Ca2NiWO6 in P21/c
functional: r2SCAN+U, quasi-harmonic to first order, at constant pressure, with the electrons' part, if any
heat capacity at constant pressure at 300 K (r2SCAN+U): 197 J/(mol K)